Simulation summary

Compound  Space group  System  Theory  Longitudinal modulus, as AMSET was given it [GPa]
ScTeS  No. 2  temperature: 600, bands: hse06, carriers: holes, doping: 19  strained cells' stresses (r2SCAN)  43
Cu4CdZnO8  No. 82  temperature: 900, bands: hse06, carriers: electrons, doping: 19  strained cells' stresses (r2SCAN)  227
In6WO12  No. 148  -  strained cells' stresses (r2SCAN)  267
MgZn4S5  No. 156  -  strained cells' stresses (r2SCAN+rVV10)  116
Ru2ZnGa4Ge  No. 84  temperature: 600, bands: hse06, carriers: holes, doping: 19  strained cells' stresses (r2SCAN)  214
α-As2Te3  C2/m  -  strained cells' stresses (r2SCAN+rVV10)  50
OsW2Te4  No. 2  temperature: 600, bands: hse06, carriers: holes, doping: 19  strained cells' stresses (r2SCAN)  83
MgIn2SnO6  No. 146  temperature: 300, bands: hse06, carriers: electrons, doping: 19  strained cells' stresses (r2SCAN)  276